Computed values

Crystal & Symmetry & Case & Functional & Remark & Result \\
\hline
intermetallic MnFe3Co3Ni & #25 & at the lattice parameters of MnFe3Pt3Ni & PBEsol & - & density of states N(E) averaged over approximately EF ± 0.2 eV 1.197 states/eV per atom; electron spin polarization in an energy window around EF -70.78 %; maximum spin magnetic moment on a single atom 3.450 μ_B \\
WNi7 & Fm-3m & +0.8% uniaxial strain along [111] & PBEsol & - & density of states N(E) averaged over approximately EF ± 0.2 eV 1.143 states/eV per atom; ΔE vs. the undeformed cell 0.851 meV per atom \\
AuGa2 & Ibam & - & PBEsol & - & density of states N(E) averaged over approximately EF ± 0.2 eV 0.311 states/eV per atom; orientationally averaged unscreened plasma frequency 6.710 eV; orientationally averaged ρλ figure of merit 11.55 10⁻¹⁶ Ω m² \\
intermetallic FePb & #191 & parallel spin configuration & PBEsol & - & density of states N(E) averaged over approximately EF ± 0.2 eV 0.785 states/eV per atom; electron spin polarization in an energy window around EF -22.60 %; maximum spin magnetic moment on a single atom 2.267 μ_B \\
Co2Ni3As2 & Ibam & (010) surface, 11.0 Å film & PBEsol & - & density of states N(E) averaged over approximately EF ± 0.2 eV 1.003 states/eV per atom; electron spin polarization in an energy window around EF -29.80 %; maximum spin magnetic moment on a single atom 1.347 μ_B \\
intermetallic IrCoCu2Al6 & #156 & strained +4.5% in shear between [0001] and [1-100] & r²SCAN & - & density of states N(E) averaged over approximately EF ± 0.2 eV 0.233 states/eV per atom; ΔE vs. the undeformed cell 8.188 meV per atom; shear component of the stress tensor 3.922 GPa \\
intermetallic BaMgIn3 & #119 & - & HISS & - & density of states N(E) averaged over approximately EF ± 0.2 eV 0.261 states/eV per atom \\
barium copper arsenide (BaCu2As2) & #129 & strained +2.4% in shear between [001] and [100] & HSE03 & - & density of states N(E) averaged over approximately EF ± 0.2 eV 0.331 states/eV per atom; ΔE vs. the undeformed cell 2.075 meV per atom; shear component of the stress tensor 1.380 GPa \\
intermetallic CaZrIr & #129 & - & LDA & - & density of states N(E) averaged over approximately EF ± 0.2 eV 1.043 states/eV per atom \\
AgSbTe & #12 & - & r²SCAN & - & density of states N(E) averaged over approximately EF ± 0.2 eV 0.205 states/eV per atom \\
intermetallic BaZnGa2Al & #119 & +2% [001] uniaxial strain, lateral dimensions fixed & r²SCAN & - & density of states N(E) averaged over approximately EF ± 0.2 eV 0.316 states/eV per atom; ΔE vs. the undeformed cell 2.394 meV per atom; uniaxial stress (tension positive) 1.685 GPa \\
Mo2SiGe3(010) surface & #8 & slab thickness = 9.8 Å & r2SCAN+D3(BJ) & - & density of states N(E) averaged over approximately EF ± 0.2 eV 0.534 states/eV per atom \\
intermetallic Zr2Ir & #140 & strained +1.5% in shear between [100] and [001] & r2SCAN+SOC & - & density of states N(E) averaged over approximately EF ± 0.2 eV 1.017 states/eV per atom; ΔE vs. the undeformed cell 0.610 meV per atom; shear component of the stress tensor 0.625 GPa \\
yttrium cobalt arsenide (YCo2As2) & #139 & - & HSE03 & - & density of states N(E) averaged over approximately EF ± 0.2 eV 0.270 states/eV per atom; electron spin polarization in an energy window around EF -7.23 %; maximum spin magnetic moment on a single atom 1.152 μ_B \\
Sn2SSeTe2 & #6 & - & BEEF-vdW & - & density of states N(E) averaged over approximately EF ± 0.2 eV 0.345 states/eV per atom \\
Zr4CN & Cmmm & +1% biaxial strain in the (010) plane & HSEsol & - & density of states N(E) averaged over approximately EF ± 0.2 eV 0.433 states/eV per atom; ΔE vs. the undeformed cell 4.153 meV per atom; mean in-plane stress (negative in compression) 4.010 GPa \\
CoCrP2 & P21/m & (010) surface, 10.7 Å film & PBEsol & - & density of states N(E) averaged over approximately EF ± 0.2 eV 0.769 states/eV per atom; electron spin polarization in an energy window around EF 3.25 %; maximum spin magnetic moment on a single atom 1.331 μ_B \\
intermetallic CrNi6Al & #123 & - & MS0 & - & density of states N(E) averaged over approximately EF ± 0.2 eV 0.768 states/eV per atom; electron spin polarization in an energy window around EF -10.53 %; maximum spin magnetic moment on a single atom 2.194 μ_B \\
TiTaMnPt & F-43m & - & AM05 & - & density of states N(E) averaged over approximately EF ± 0.2 eV 1.192 states/eV per atom; Fermi-surface average of vF 3.123 10⁵ m/s \\
Pb2ZnTe3 & Immm & - & HSE06 & - & density of states N(E) averaged over approximately EF ± 0.2 eV 0.037 states/eV per atom \\
In2B2N3As & #156 & - & vdW-DF-cx & doubtful & density of states N(E) averaged over approximately EF ± 0.2 eV 0.432 states/eV per atom \\
GaAl2P2As & #107 & +1.5% isotropic strain within the (110) plane & HSE03 & - & density of states N(E) averaged over approximately EF ± 0.2 eV 0.351 states/eV per atom \\
intermetallic Au2In & #194 & - & PBEsol & - & density of states N(E) averaged over approximately EF ± 0.2 eV 0.247 states/eV per atom \\
intermetallic CuAl & #221 & +2.4% biaxial strain in (001), no Poisson relaxation & PBEsol & - & density of states N(E) averaged over approximately EF ± 0.2 eV 0.346 states/eV per atom; Fermi-surface average of vF 8.979 10⁵ m/s; mean in-plane stress (negative in compression) 4.702 GPa \\
IrMnTe4 & P2/m & - & rVV10 & - & density of states N(E) averaged over approximately EF ± 0.2 eV 0.481 states/eV per atom; electron spin polarization in an energy window around EF 1.25 %; isotropic shear modulus μ (Hill approximation) 19.14 GPa; VRH-averaged elastic modulus E 50.37 GPa; maximum spin magnetic moment on a single atom 3.171 μ_B; VRH Poisson's ratio 0.316 \\
cobalt nickel phosphide (CoNiP) & #129 & -1.5% isotropic strain within the (100) plane & PBEsol & doubtful: the average over energy may be far from the value at the Fermi level itself, and can even change the other way & density of states N(E) averaged over approximately EF ± 0.2 eV 0.204 states/eV per atom \\
HfZr4Zn5 & P4/mmm & +1.6% uniaxial strain along [100] & r2SCAN+SOC & - & density of states N(E) averaged over approximately EF ± 0.2 eV 0.254 states/eV per atom \\
infinite-layer CuSrO2 & - & +1.6% biaxial strain in (001), no Poisson relaxation & LDA & - & density of states N(E) averaged over approximately EF ± 0.2 eV 0.179 states/eV per atom; Fermi-surface average of vF 6.724 10⁵ m/s; ΔE vs. the undeformed cell 8.390 meV per atom; mean in-plane stress (negative in compression) 6.489 GPa \\
strontium palladium arsenide (Sr2Pd4As3) & #119 & (100) face, slab thickness = 4.3 Å & r2SCAN+D3(BJ)-ATM & doubtful & density of states N(E) averaged over approximately EF ± 0.2 eV 0.677 states/eV per atom \\
CoN & F-43m & -1% biaxial strain in the (110) plane & BLYP & - & density of states N(E) averaged over approximately EF ± 0.2 eV 0.776 states/eV per atom; Fermi-surface average of vF 4.691 10⁵ m/s; ΔE vs. the undeformed cell 1.555 meV per atom; mean in-plane stress (negative in compression) -2.538 GPa \\
TiO & P-62m & - & LAK & - & density of states N(E) averaged over approximately EF ± 0.2 eV 0.092 states/eV per atom \\
intermetallic Ir2Ni & #164 & - & HSE06 & - & density of states N(E) averaged over approximately EF ± 0.2 eV 0.512 states/eV per atom; electron spin polarization in an energy window around EF 8.20 %; maximum spin magnetic moment on a single atom 1.261 μ_B \\